{"compound": "V9O17", "space_group": "P-1", "system": "(10-4) surface, on: anion", "method": "r2SCAN+U", "remark": "with the NH3 split", "adsorption energy of NH3 on an anion [eV]": 1.65}